Task: estimate the DFT-HSE06 result for Eu2MgO6Ta (#14).
Answer: calculated E_g (one spin channel) 6.04 eV

Task: estimate the DFT-HSE06 result for InNb3 (#123) (remark: doubtful).
Answer: mean Fermi velocity ⟨v_F⟩ 3.686 10⁵ m/s

Q: What does DFT-r2SCAN give for the (100) surface plane of Cd2Cu3Si (#213) (slab: large)?
A: The DFT-r2SCAN adsorption energy of atomic hydrogen is -0.22 eV.

Task: estimate the DFT-HSE06 result for Ga5O12Tl3 (#230).
Answer: calculated minimum direct band gap 2.05 eV and calculated E_gap with SO coupling 2.01 eV

Q: What does DFT-r2SCAN give for BaO6Te2 (#63)?
A: The average self-force constant of Ba is 52 N/m, the average self-force constant of Te is 559 N/m and the average self-force constant of O is 212 N/m.

Q: What does r²SCAN+rVV10 give for amorphous SiO2-Al2O3-ZrO2 (molar ratio 58.5:17:24.6) (remark: a learned potential made the glass; this method failed its lab check; its conductivities tend to be low)?
A: The harmonic Allen-Feldman heat conductivity at 300 K is 0.888 W/mK and the thermal diffusivity κ/(ρc) at 300 K is 0.436 mm²/s.

Task: estimate the DFT-r2SCAN result for Nb2O14S3 (#33).
Answer: formation energy from the elements -1.87 eV per atom

Task: estimate the r²SCAN + spin-orbit coupling result for holes in BaF8Sn2Zn (#2).
Answer: Seebeck coefficient (1e+18 cm⁻³ doping, 300 K) 659 μV/K, Seebeck coefficient (1e+19 cm⁻³ doping, 300 K) 461 μV/K, Seebeck coefficient (1e+20 cm⁻³ doping, 300 K) 264 μV/K and Seebeck coefficient (1e+21 cm⁻³ doping, 300 K) 82 μV/K